DFT results

At the DFT-r2SCAN level, Ta₂Ti₂CN₃ in P3m1, No. 156 (cell parameters taken from Ta₂W₂CN₃) shows a mean distance to the nearest neighbour of 2.188 Å and a mean distance from the Ti site to its 6 nearest neighbours of 2.198 Å.
At the DFT-r2SCAN level, WMoC (101̄0) in P3̄m1, No. 164 (10.5 Å thick) shows a mean distance to the nearest neighbour of 2.081 Å, a distance between the film's outermost nuclei of 9.126 Å and a shortest distance between two atoms of 2.020 Å.